r²SCAN predicts that orthorhombic Al$_2$Zn$_2$Ti$_3$ (Immm) has a density ρ of 4.93 g/cm³.

HSE predicts that FrYTe2 (P63/mmc) has a density ρ of 5.833 g/cm³, a nearest-neighbor distance averaged over all atoms of 3.302 Å, a unit cell dimension a of 4.544 Å, a unit-cell edge length c of 18.06 Å and a mean distance d$_{avg}$ of the 6 nearest atoms from the Y site of 3.116 Å.

r2SCAN+U+rVV10 predicts that orthorhombic TiSO$_4$ (Fmm2) has a density ρ of 2.08 g/cm³, an E$_{compound}$ − E$_{competing}$ phases of 154 meV atom⁻¹ and a density of states at the Fermi energy of 0.12 per eV per atom.

r2SCAN+rVV10 predicts that orthorhombic TiGa$_2$MgO$_6$ (Pna2$_1$) has a density ρ of 4.92 g/cm³, an E$_{compound}$ − E$_{competing}$ phases of 11 meV atom⁻¹ and a cohesive energy of 5.71 eV atom⁻¹.

r2SCAN+rVV10 gives amorphous 29.7B$_2$O$_3$–33.8SiO$_2$–31.1GeO$_2$–5.4P$_2$O$_5$ (mol%) (remark: a learned potential made the glass) a density ρ of 2.571 g/cm³, an elastic modulus (E) of 40.712 GPa, a cation coordination number (mean) of 3.606, an average bond distance of 1.553 Å and a formation energy per atom (E$_{form}$) of -2.416 eV atom⁻¹.

r2SCAN+rVV10 predicts that amorphous Si80Zr20 oxide (remark: a learned potential made the glass; the cells have voids) has a density ρ of 2.70 g/cm³.

r²SCAN gives monoclinic ZnRu$_2$Ba$_2$Sb$_4$ (Pm) a density ρ of 6.96 g/cm³, an E$_{compound}$ − E$_{competing}$ phases of 70 meV atom⁻¹, a cohesive energy of 3.77 eV atom⁻¹ and a density of states at the Fermi energy of 0.21 per eV per atom.

r2SCAN+rVV10 predicts that amorphous Sn38In36Ga26 oxide (remark: a learned potential made the glass) has a density ρ of 6.41 g/cm³.

In experiments on CeS2 (P4/nmm), a = 4.09 Å (tetragonal (pseudocubic)). In experiments on CeS2 (cubic), the density is 5.07 g/cm³. GGA-PBEsol gives tetragonal cerium disulfide (CeS$_2$) (P4/nmm) a density ρ of 5.614 g/cm³, a nearest-neighbor distance averaged over all atoms of 2.815 Å, a unit cell dimension a of 4.005 Å, a unit-cell edge length c of 7.532 Å and a mean distance d$_{avg}$ of the 9 nearest atoms from the Ce site of 2.866 Å.

GGA-PBEsol predicts that Mo4Rh3Ni3 (P3m1) has a density ρ of 10.66 g/cm³, a nearest-neighbor distance averaged over all atoms of 2.592 Å, a unit cell dimension a of 2.693 Å, a unit-cell edge length c of 21.55 Å and a mean distance d$_{avg}$ of the 12 nearest atoms from the Rh site of 2.648 Å.

r²SCAN gives hexagonal Ga$_3$Ti$_{12}$Ge (P$\bar{6}$m2) a density ρ of 5.52 g/cm³, an E$_{compound}$ − E$_{competing}$ phases of 11 meV atom⁻¹, a cohesive energy of 4.66 eV atom⁻¹ and a density of states at the Fermi energy of 0.36 per eV per atom.

r²SCAN gives Ag9Zr3O16 (P-4) a density ρ of 7.42 g/cm³, an E$_{compound}$ − E$_{competing}$ phases of 125 meV atom⁻¹, a cohesive energy of 4.32 eV atom⁻¹ and a density of states at the Fermi energy of 0.23 per eV per atom.

r²SCAN gives rhombohedral Au$_3$Pt$_9$Ba$_4$ (R$\bar{3}$m) a density ρ of 11.91 g/cm³, an E$_{compound}$ − E$_{competing}$ phases of 62 meV atom⁻¹, a cohesive energy of 4.98 eV atom⁻¹ and a density of states at the Fermi energy of 0.47 per eV per atom.

GGA-PBEsol predicts that LuScSi (I4/mmm) has a density ρ of 6.523 g/cm³, a nearest-neighbor distance averaged over all atoms of 2.850 Å, a unit cell dimension a of 4.107 Å, a unit-cell edge length c of 14.97 Å and a mean distance d$_{avg}$ of the 5 nearest atoms from the Lu site of 2.961 Å.

r²SCAN predicts that hexagonal FeScGe (P$\bar{6}$2m) (treated as non-magnetic) has a density ρ of 6.39 g/cm³, a cohesive energy of 4.58 eV atom⁻¹ and a density of states at the Fermi energy of 0.37 per eV per atom.

r2SCAN+rVV10 predicts that rhombohedral CrAlGeSe$_5$ (R3m) has a density ρ of 5.02 g/cm³, an E$_{compound}$ − E$_{competing}$ phases of 81 meV atom⁻¹, a cohesive energy of 3.75 eV atom⁻¹ and a density of states at the Fermi energy of 0.16 per eV per atom.

r2SCAN+rVV10 gives amorphous 37.1HfO$_2$–17.2La$_2$O$_3$–30.5SiO$_2$–15.2Ta$_2$O$_5$ (mol%) (remark: a learned potential made the glass) a density ρ of 6.675 g/cm³, an elastic modulus (E) of 95.186 GPa, a cation coordination number (mean) of 5.853, an average bond distance of 2.123 Å and a formation energy per atom (E$_{form}$) of -3.425 eV atom⁻¹.

Experimentally, YNbO4 (I41/a) has a density of 5.7 g/cm³ (fergusonite, tetragonal, natural mineral). r²SCAN gives tetragonal yttrium orthoniobate (remark: elastically unstable) a density ρ of 5.50 g/cm³.

r2SCAN+rVV10 predicts that amorphous 37.1In$_2$O$_3$–14.4Ga$_2$O$_3$–27.3SnO$_2$–21.2ZnO (mol%) (remark: a learned potential made the glass) has a density ρ of 6.41 g/cm³.

r²SCAN gives tetragonal LiB$_4$ (I4$_1$/amd) a density ρ of 1.99 g/cm³, an E$_{compound}$ − E$_{competing}$ phases of 261 meV atom⁻¹, a cohesive energy of 5.24 eV atom⁻¹ and a density of states at the Fermi energy of 0.09 per eV per atom.

r²SCAN gives orthorhombic In$_2$W$_3$Ti$_5$ (Pmmm) a density ρ of 9.91 g/cm³, an E$_{compound}$ − E$_{competing}$ phases of 40 meV atom⁻¹, a cohesive energy of 5.36 eV atom⁻¹ and a density of states at the Fermi energy of 0.74 per eV per atom.

r²SCAN predicts that orthorhombic IrSiP (Pmn2$_1$) has a density ρ of 9.16 g/cm³, an E$_{compound}$ − E$_{competing}$ phases of 82 meV atom⁻¹ and a cohesive energy of 5.70 eV atom⁻¹.

Experiment gives MgGeO3 (ilmenite, R-3) a density of 4.97 g/cm³. r2SCAN+U gives clinoenstatite-type magnesium metagermanate a density ρ of 4.43 g/cm³ and an E$_{compound}$ − E$_{competing}$ phases of -8 meV atom⁻¹.

r²SCAN gives cubic Bi$_4$Pd$_8$Ho$_3$ (Fm$\bar{3}$m) a density ρ of 11.94 g/cm³, an E$_{compound}$ − E$_{competing}$ phases of 124 meV atom⁻¹ and a density of states at the Fermi energy of 0.56 per eV per atom.